Calculated properties

compound  symmetry  system  theory  E_ZPL (electron capture, initial charge +1) [eV]  lattice relaxation energy for electron capture by the +1 charge state [eV]  average phonon energy for electron capture in charge state +1 [meV]  lower-bound Huang-Rhys factor for capture of an electron by the defect with charge +1  classical barrier height Eb for radiationless electron capture at defect charge +1 [eV]  luminescence band maximum for radiative capture of an electron by the defect with charge +1 [eV]
trigonal Zn2TeSe  P3m1  Te on the Zn site, 1b site (1/3, 2/3, 0.47)  r²SCAN+rVV10 with HSE06 band edges  0.92  0.36  18  20.3  0.22  0.56